Computed values

compound, space group, case, method, remark, result
Sr3Sc2O5S, P4/mmm, -, N12, -, minimum optical phonon frequency ω_min at the Γ point (imaginary modes negative) 18.17 cm⁻¹; average high-frequency dielectric constant 4.493; static refractive index n(0) averaged over directions 2.120; refractive index difference n_e − n_o -0.009
orthorhombic CsPbBr3, Pnma, -, DFT-HSE06, -, computed direct band gap 3.850 eV
tetragonal FeCoPt₆, No. 123, -, DFT-r2SCAN, -, Fe spin moment magnitude (with SOC) 3.55 Bohr magnetons; Co spin moment magnitude (with SOC) 2.34 Bohr magnetons
hexagonal C₁₅H₁₅Hf, No. 176, -, r2SCAN+rVV10, -, Hf 5d orbital occupancy per atom 2.5; occupied Hf 5d band centre relative to the VBM -2.60 eV; C 2p orbital occupancy per atom 3.1; occupied C 2p band centre relative to the VBM -6.42 eV; H 1s orbital occupancy per atom 0.7; occupied H 1s band centre relative to the VBM -7.79 eV
triclinic Bi₁₇W₃O₃₃, No. 1, -, r2SCAN+U, -, second-order elastic constant C44 29.9 GPa; second-order elastic constant C55 23.1 GPa; second-order elastic constant C66 27.9 GPa; second-order elastic constant C14 4.0 GPa; second-order elastic constant C15 -6.1 GPa; second-order elastic constant C16 -1.2 GPa
zircon-type ScPO₄, No. 141, -, DFT-r2SCAN, -, "r2SCAN phonon thermal conductivity in the a direction at 300 K from Boltzmann transport theory 14.41 W/m·K; b-axis lattice thermal conductivity at 300 K from the Boltzmann transport equation with r2SCAN 14.41 W/m·K; κ_L,c(300 K) from DFT (r2SCAN) + phonon BTE 22.28 W/m·K; Λ at κ_cum/κ_L = 0.5 (r2SCAN phonon BTE, 300 K) 29.3 nm; r2SCAN-BTE orientationally averaged lattice thermal conductivity at 300 K in the isotopically pure limit 17.06 W/m·K; fractional four-phonon contribution to the inverse lifetime of heat-carrying phonons at 300 K from Boltzmann transport theory at the r2SCAN level 6.4 %"
tetragonal V₂Pt₉Zn, No. 123, -, r2SCAN+SOC, -, magnetic anisotropy energy density 2.38 MJ/m³; magnetocrystalline energy 1.3 meV per magnetic atom
tetragonal BaIn₂Ga₂, No. 139, -, DFT-r2SCAN, -, Ba 5p orbital occupancy per atom 5.9; occupied Ba 5p band centre relative to E_F -14.08 eV; In 5s orbital occupancy per atom 1.1; occupied In 5s band centre relative to E_F -5.56 eV; In 5p orbital occupancy per atom 2.1; occupied In 5p band centre relative to E_F -3.40 eV
amorphous W64Fe18P11N7, -, -, DFT-r2SCAN, a learned potential made the glass; some cells are partly ordered, density ρ 15.3 g/cm^3
LuZr2NiPt2Sn2Bi, C2221, "(100) surface, no spin", DFT-r2SCAN, -, surface energy γ 1.55 J m-2
CaSi on CdS(0001), -, -, r2SCAN with HSE06 band edges, this method failed a lab check: a barrier's change between two contacts on one III–V crystal; this method failed a lab check: a barrier's change between two nitrides or other such compounds on Si or Ge, E_c − E_F at the interface -0.20 eV; E_F − E_v at the interface 2.37 eV
cubic TaMnNi₄, No. 216, -, DFT-r2SCAN, -, elastic shear modulus 122 GPa; Young's modulus (Y) 308 GPa; negative ratio of transverse to axial strain 0.26; density ρ 10.8 g/cm^3; bulk modulus 217 GPa; A^U 0.10
monoclinic Ca₂AlVO₅, No. 8, -, r2SCAN+U, -, root-mean-square displacement of Ca along one axis at 0 K 0.048 Å; root-mean-square displacement of Al along one axis at 0 K 0.043 Å; root-mean-square displacement of V along one axis at 0 K 0.037 Å; root-mean-square displacement of O along one axis at 0 K 0.057 Å
monoclinic La₂IBr₅, No. 6, -, r2SCAN+rVV10, -, ⟨V_Bader⟩(La) 21.0 Å³; ⟨V_Bader⟩(I) 42.4 Å³; ⟨V_Bader⟩(Br) 33.2 Å³
LaPrFe2Ge6, Pmn21, 2 + 2 superlattice, PET-OMat-S (machine-learned potential), -, V/N 19.0 Å³/atom
Ag3F8, P21/c, -, r2SCAN and HSE06, -, ion-clamped dielectric constant 3.43; real part of the refractive index 1.85; n_max − n_min 0.476; sub-gap reflectivity R 0.089; electronic polarizability volume 16.0 Å³ per formula unit; highest LO frequency of the IR-active modes 620 cm⁻¹